First-principles data

WMoS4 (space group R3m); PET-OMat-S+D3(BJ) (machine-learned potential); conventional cell volume (hexagonal axes, 18 atoms) 315.7 Å³
Hf3GeC2 (space group P63/mmc); r²SCAN; conventional cell volume (Z = 2) 176.8 Å³